DFT results

r2SCAN run on monoclinic Sr₃Au₃Zn₈ [C2/m] finished: real part of the dielectric constant at a wavelength of 633 nm = -14, imaginary part of the dielectric function at 633 nm = 16